compound; symmetry; method; result; experiment
Ti5Zn2Ga; I4/mmm; r²SCAN; "G-modulus 65 GPa; elastic modulus 164 GPa"; -
CaMg2; P63/mmc; r²SCAN; "G-modulus 22 GPa; elastic modulus 54 GPa"; shear modulus 21.3 GPa (Voigt average from measured stiffnesses)
C6H8O6U; P-1; r2SCAN+rVV10; "G-modulus 10.4 GPa; elastic modulus 26.6 GPa; Poisson ratio (ν) 0.27; density 3.21 g/cm^3; K 13.5 GPa; elastic anisotropy index Aᵁ 6.9"; -
Rh5Pt4; I4/mmm; r²SCAN; "G-modulus 122 GPa; elastic modulus 319 GPa"; -
Ti9C4; P31m; r²SCAN; "G-modulus 81 GPa; elastic modulus 205 GPa"; -
Mn6As2Te3; Cmme; r2SCAN+rVV10; "G-modulus 20 GPa; elastic modulus 49 GPa"; -
Ti3Sn11O7; P1; r²SCAN; "G-modulus 33 GPa; elastic modulus 82 GPa"; -
Tl2HgCd3Te5; Pm; r2SCAN+rVV10; "G-modulus 11 GPa; elastic modulus 30 GPa"; -
CNS2F5; P-1; r2SCAN+rVV10; "G-modulus 6 GPa; elastic modulus 16 GPa"; -
ThAs2; Pnma; r²SCAN; "G-modulus 56.5 GPa; elastic modulus 141 GPa; Poisson ratio (ν) 0.25; density 8.71 g/cm^3; K 95.1 GPa; elastic anisotropy index Aᵁ 0.23"; -
BaCa19; P4/mmm; r²SCAN; "G-modulus 8.4 GPa; elastic modulus 21.6 GPa; Poisson ratio (ν) 0.29; density 1.69 g/cm^3; K 17.0 GPa; elastic anisotropy index Aᵁ 3.3"; -
Er5Pd2In4; Pbam; r²SCAN; "G-modulus 39.7 GPa; elastic modulus 101 GPa; Poisson ratio (ν) 0.28; density 9.68 g/cm^3; K 75.8 GPa; elastic anisotropy index Aᵁ 0.41"; -